Simulation summary

FeMnSe3 (iron manganese selenide) in P2_1/m by DFT-PBEsol → conventional cell volume (Z = 2) 169.5 Å³
InGa3P2As2 in P-4m2 by DFT (LDA) → conventional cell volume (8 atoms) 178.2 Å³, volume per atom 22.28 Å³
Cd in Fm-3m by PET-OMat-S (machine-learned potential) → conventional cell volume (4 atoms) 90.74 Å³, volume per atom 22.68 Å³
Tl2Hg3S4 in C2/c by HSE06+D3 → conventional cell volume (Z = 4) 887.0 Å³
ZnY2Pd3 in P4/mmm by DFT-PBEsol → conventional cell volume 110.6 Å³, number of formula units Z 1
Bi3GaTe6 (bismuth gallium telluride) in Cmc2_1 by r²SCAN+rVV10 → conventional cell volume (40 atoms) 1363 Å³, volume per atom 34.07 Å³
GaOF in Pnma by DFT-r2SCAN → conventional cell volume (Z = 4) 136.1 Å³
RuNiP (ruthenium nickel phosphide) in F-43m by DFT-r2SCAN → conventional cell volume 152.8 Å³, number of atoms in the cell 12